Calculated properties

PET-OMAD-S (machine-learned potential) gives CsTlY2Se4 (P-6m2) a formation energy of -1.57 eV per atom. DFT (r2SCAN) gives TiFe4Al8 (I4/mmm) a states at the Fermi level per eV per atom of its element (Ti 3d) of 1.04, a states at the Fermi level per eV per atom of its element (Fe 3d) of 0.63 and a states at the Fermi level per eV per atom of its element (Al 3p) of 0.14. hybrid DFT (HSE06) predicts that zinc-blende MnSe (F-43m) has an electronic permittivity of 5.39, a refractive index of 2.32, a birefringence of 0.000, a reflectance below the gap of 0.158 and an electronic polarisability of 7.06 Å³ per formula unit. Measurements on MnSe (Fm-3m) find a refractive index of 3.12 (at 589 nm). Measurements on MnSe (α, Fm-3m) find an electronic permittivity of 8 (between 0.1 and 1.0 eV, infrared reflectivity dispersion analysis). r2SCAN+rVV10 predicts that Rb4Pa3PuSe8 (R-3m) has a nearest neighbours (Pa–Se) of 2.92 Å, a nearest neighbours (Pu–Se) of 2.96 Å and a nearest neighbours (Rb–Se) of 3.38 Å. r2SCAN+rVV10 predicts that Sr2IrN (I-42d) has an interband ε2 (3 eV) of 4.3 and an interband ε2 (5 eV) of 3.6. r2SCAN with spin–orbit coupling predicts that KLiICl (P3m1) has a r2SCAN gap with the coupling of 4.87 eV. r2SCAN with spin–orbit coupling gives electrons in Bi2B8O15 (P-1) (remark: The electrons are so heavy that they may hop rather than move in bands, which the calculation assumes) a Seebeck coefficient at 600 K (doping 1e+18 per cm³) of -749 μV/K, a Seebeck coefficient at 600 K (doping 1e+19 per cm³) of -551 μV/K, a Seebeck coefficient at 600 K (doping 1e+20 per cm³) of -352 μV/K and a Seebeck coefficient at 600 K (doping 1e+21 per cm³) of -152 μV/K. DFT (r2SCAN) predicts that Sr2Pt2Ga3Sn (Cm) has an interband ε2 (0.5 eV) of 50, an interband ε2 (0.75 eV) of 46, an interband ε2 (1 eV) of 28, an interband ε2 (1.25 eV) of 20, an interband ε2 (1.5 eV) of 22 and an interband ε2 (2 eV) of 13.